[r²SCAN] Cu1 Mn3 Ni12 (space group P4/mmm, no. 123): net spin moment = 1.2 μB per atom
[PBEsol] UPd2Ge2 (space group I4/mmm), (100) surface, 8.2 Å film (remark: not the ground state): net spin moment = 0.6 μB per atom